Computed values

Formula & Symmetry & Method & Density of states at the Fermi level [per eV per atom] \\
\hline
PdTi$_4$C$_2$ & Cmcm, orthorhombic & DFT (r2SCAN) & 0.51 \\
Rh$_6$TaTi$_5$ & Immm, orthorhombic & DFT (r2SCAN) & 0.54 \\
B2 GaNi & Pm-3m, cubic & DFT (r2SCAN) & 0.40 \\
PrNi3 & R-3m & DFT (r2SCAN) & 0.75 \\
InNi$_4$Si & Pmc2$_1$, orthorhombic & DFT (r2SCAN) & 0.32 \\
In$_2$Au$_5$ & C2/m, monoclinic & DFT (r2SCAN) & 0.29 \\
Pt$_9$Mn$_2$Ti & P4/mmm, tetragonal & DFT (r2SCAN) & 0.80 \\
Pd$_3$Ca$_7$ & P6$_3$mc, hexagonal & DFT (r2SCAN) & 0.61 \\
SnPdSr & C2/m, monoclinic & DFT (r2SCAN) & 0.48 \\
Mg$_3$CaSr$_2$ & P4/mmm, tetragonal & DFT (r2SCAN) & 0.87 \\
K3Ce2PaSe6 & C2/m & r²SCAN+rVV10 & 0.52 \\
Y3RhPt2Zn2Sn & Amm2 & DFT (r2SCAN) & 0.62 \\
CaGa4Al & P6/mmm & DFT (r2SCAN) & 0.35 \\
Ti$_2$GeH & I4/mcm, tetragonal & DFT (r2SCAN) & 0.45 \\
ordered Zr$_{0.25}$Ti$_{0.75}$Sb$_{0.5}$As$_{0.5}$ & P3m1, trigonal & DFT (r2SCAN) & 0.38 \\
PdVS2 & R3m & DFT (r2SCAN) & 0.50 \\
GaNi$_7$As$_2$Te$_2$ & I4/mmm, tetragonal & DFT (r2SCAN) & 0.34 \\
TiRu6Ga5 & Cmmm & DFT (r2SCAN) & 0.78 \\
Ga$_2$Cu$_2$PtLa & Cmmm, orthorhombic & DFT (r2SCAN) & 0.55 \\
ordered Na$_{0.5}$Li$_{1.5}$RhO$_3$ & C2/m, monoclinic & DFT (r2SCAN) & 0.30 \\
La4AuO7 & C2/m & DFT (r2SCAN) & 0.037 \\
MoFe6Al5 & Cmmm & DFT (r2SCAN) & 0.55 \\
InFe$_6$La$_{12}$ & Im-3, cubic & DFT (r2SCAN) & 0.97 \\
ZrTi3N4 & Cmmm & DFT (r2SCAN) & 0.42 \\
Zn$_2$Ir$_2$Co$_2$TaZr & P-4m2, tetragonal & DFT (r2SCAN) & 0.28 \\
In$_2$CuPd$_9$ & P4/mmm, tetragonal & DFT (r2SCAN) & 0.79 \\
Sn$_3$Y$_5$Se & P6$_3$/mcm, hexagonal & DFT (r2SCAN) & 0.52 \\
PtPd$_6$Ta & I4/mmm, tetragonal & DFT (r2SCAN) & 0.39 \\
Mn3P4 & C2/m & DFT (r2SCAN) & 0.31 \\
Zn$_2$Ni$_3$Ca & P6/mmm, hexagonal & DFT (r2SCAN) & 0.53 \\
U$_2$AgTl$_3$Te$_6$ & C2/m, monoclinic & r²SCAN+rVV10 & 0.19 \\
In$_3$Pt$_2$RhY$_3$ & P-62m, hexagonal & DFT (r2SCAN) & 0.80 \\